compound & symmetry & functional & net magnetic moment μ [μ_B/atom] & expt. \\
\hline
Ba3CuPdO5 & Cmmm & r2SCAN & 0.00 & - \\
cubic perovskite cesium calcium bromide & - & r2SCAN & 0.00 & - \\
CH3SeCl3 & C2/m & r2SCAN+D4 & 0.00 & - \\
iron vanadate & C2221 & r2SCAN+U & 0.00 & - \\
manganese phosphide & P4/nmm & r2SCAN & 0.00 & MnP (B31, Pnma): saturation moment per atom = 0.6 μB (2S per Mn from saturation magnetization) \\
ZrRuSb & P63mc & r2SCAN & 0.00 & - \\
antimony arsenide & R3m & r2SCAN+rVV10 & 0.00 & - \\
antimony selenobromide & Pnma & r2SCAN+D4 & 0.00 & - \\
Pd4P & Cmmm & r2SCAN & 0.00 & - \\
Gd3H2O2Cl2 & P-3m1 & PBE & 0.68 & - \\
stannite copper zinc silicon sulfide & - & r2SCAN & 0.00 & - \\
NaCoGeO4 & P-6 & r2SCAN & 0.00 & - \\
dinitrogen tetroxide & P-1 & r2SCAN+rVV10 & 0.00 & - \\
beryllium sulfate & I-4 & HSE06 & 0.00 & - \\
Tl2NbOF5 & I4mm & r2SCAN+rVV10 & 0.00 & - \\
CeCo4B & P6/mmm & r2SCAN & 0.54 & saturation moment per atom = 0.183 μB (CeCo4B type) \\
Ba2ZrSi2O8 & P-3 & r2SCAN & 0.00 & - \\
ScRh2Sn2 & P-3m1 & r2SCAN & 0.00 & - \\
titanium(III) oxyfluoride & Pmmn & PBE & 0.00 & - \\
Zr3N3SeCl & R-3m & r2SCAN+rVV10 & 0.00 & - \\
BaMg2Sb2 & P-3m1 & r2SCAN+rVV10 & 0.00 & - \\
K3Zn6Sb4As2 & I4/mmm & r2SCAN+rVV10 & 0.00 & - \\
LiSr2GaGe2 & Fmmm & r2SCAN & 0.00 & - \\
zinc indium sulfide & R3m & HSE06+D3 & 0.00 & - \\